Computed values

Measurements on KSCN (orthorhombic, Pbcm) find a density of 1.886 g/cm³. GGA-PBEsol predicts that orthorhombic potassium thiocyanate in No. 46 has a ρ of 1.86 g/cc.
r²SCAN predicts that tetragonal ReLu2O5 in No. 87 has a ρ of 10.21 g/cc, an energy above the convex hull of competing phases of 50 meV atom⁻¹ and a cohesive energy of the solid of 6.80 eV per atom.
GGA-PBEsol gives tetragonal SnHfSe4 in No. 82 a ρ of 5.614 g/cc, a mean distance to the closest neighbouring atom of 2.520 Å, an a of 5.781 Å, a lattice constant c of 10.85 Å and a mean Se-site bond distance (CN = 2) of 2.535 Å.
r²SCAN gives HfZnAl in Imma a ρ of 9.08 g/cc, an energy above the convex hull of competing phases of -5 meV atom⁻¹, a cohesive energy of the solid of 4.24 eV per atom and a density of states at the Fermi level of 0.60 per eV per atom.
r²SCAN gives orthorhombic InRbH2 in No. 62 a ρ of 3.75 g/cc, an energy above the convex hull of competing phases of 12 meV atom⁻¹ and a cohesive energy of the solid of 2.18 eV per atom.
r2SCAN+rVV10 predicts that tetragonal HfBa3O5 in No. 123 has a ρ of 6.97 g/cc, an energy above the convex hull of competing phases of 13 meV atom⁻¹ and a cohesive energy of the solid of 6.40 eV per atom.
r2SCAN+rVV10 gives orthorhombic ThAu2F6 in No. 72 a ρ of 7.46 g/cc, an energy above the convex hull of competing phases of 186 meV atom⁻¹ and a cohesive energy of the solid of 4.82 eV per atom.
GGA-PBE gives hexagonal InPtTb in No. 189 a ρ of 11.70 g/cc, an energy above the convex hull of competing phases of -66 meV atom⁻¹ and a density of states at the Fermi level of 0.85 per eV per atom.
r²SCAN predicts that Sr-hardystonite (strontium zinc silicate) has a ρ of 4.10 g/cc, an energy above the convex hull of competing phases of -22 meV atom⁻¹ and a cohesive energy of the solid of 5.88 eV per atom.
r²SCAN predicts that La5S8I15 in P1 has a ρ of 3.81 g/cc, an energy above the convex hull of competing phases of 21 meV atom⁻¹ and a cohesive energy of the solid of 3.47 eV per atom.
r²SCAN predicts that rhombohedral Hf5H3 in No. 166 has a ρ of 12.60 g/cc, an energy above the convex hull of competing phases of 50 meV atom⁻¹, a cohesive energy of the solid of 5.14 eV per atom and a density of states at the Fermi level of 0.42 per eV per atom.
r2SCAN+rVV10 gives trigonal gadolinium monochloride in No. 164 a ρ of 5.67 g/cc, an energy above the convex hull of competing phases of -2 meV atom⁻¹, a cohesive energy of the solid of 4.63 eV per atom and a density of states at the Fermi level of 0.21 per eV per atom.